Calculated properties

C$_4$H$_{10}$N$_2$O$_2$ (Pnma) (-0.8% (100) biaxial strain) was studied in PBEsol+D3(BJ), where its hole mass (harmonic mean over directions) equals 3.113 m_e.
Within r2SCAN+SOC, p-type conduction in AgO$_8$S$_2$Sc (C2/m) (remark: The holes are so heavy that they may hop rather than move in bands, which the calculation assumes) is found to have a Seebeck coefficient at 900 K (doping 1e+18 per cm³) of 798 μV/K, a Seebeck coefficient at 900 K (doping 1e+19 per cm³) of 599 μV/K, a Seebeck coefficient at 900 K (doping 1e+20 per cm³) of 400 μV/K and a Seebeck coefficient at 900 K (doping 1e+21 per cm³) of 196 μV/K.
Within r2SCAN, CsK$_5$O (C2/c) is found to have a field gradient Vzz (Cs) of 12.7 ×10²¹ V/m², a field gradient's asymmetry (Cs) of 0.31, a quadrupole coupling size (Cs) of 1.06 MHz, a highest NQR line (Cs) of 0.224 MHz, a field gradient Vzz (O) of 1.04 ×10²¹ V/m² and a field gradient's asymmetry (O) of 0.27.
Within HSE06+SOC, mobile electrons in C$_7$H$_2$Ag$_2$O$_6$ (C2/c) (remark: The electrons are so heavy that they may hop rather than move in bands, which the calculation assumes) is found to have a Seebeck coefficient at 900 K (doping 1e+18 per cm³) of -827 μV/K, a Seebeck coefficient at 900 K (doping 1e+19 per cm³) of -629 μV/K, a Seebeck coefficient at 900 K (doping 1e+20 per cm³) of -430 μV/K and a Seebeck coefficient at 900 K (doping 1e+21 per cm³) of -228 μV/K.